Calculated properties

r²SCAN+rVV10 with HSE06 band edges run on CrN (100) grown on RbMnF₃ (100) finished: valence band step from the substrate to the film = 2.32 eV, conduction band step from the substrate to the film = -1.55 eV
r²SCAN+rVV10 with HSE06 band edges run on tetragonal GeO₂ (100) grown on CaS (100) finished: valence band step from the substrate to the film = -3.66 eV, conduction band step from the substrate to the film = -3.30 eV
r²SCAN+rVV10 with HSE06 band edges run on Se (101̄0) grown on WSe₂ (0001) finished: valence band step from the substrate to the film = -0.25 eV, conduction band step from the substrate to the film = -0.09 eV
r²SCAN+rVV10 with HSE06 band edges run on TlF (100) grown on Rh₂O₃ (100) finished: valence band step from the substrate to the film = -1.42 eV, conduction band step from the substrate to the film = -0.49 eV
r²SCAN+rVV10 with HSE06 band edges run on AgCoO₂ (0001) grown on Nb₂O₅ (100) finished: valence band step from the substrate to the film = 2.69 eV, conduction band step from the substrate to the film = 1.38 eV
r²SCAN+rVV10 with HSE06 band edges run on Ia-3d Y3Al5O12(100) on Pm-3m K3OI(100) finished: valence band step from the substrate to the film = -2.71 eV, conduction band step from the substrate to the film = 1.18 eV
r²SCAN+rVV10 with HSE06 band edges run on K₂Te (110) grown on Cu₃NbSe₄ (110), fit 2 finished: valence band step from the substrate to the film = 0.128 eV, conduction band step from the substrate to the film = 0.761 eV
r²SCAN+rVV10 with HSE06 band edges run on P-62m CaAgP(10-10) on Pm-3m BaZrO3(100) finished: valence band step from the substrate to the film = 4.23 eV, conduction band step from the substrate to the film = -0.304 eV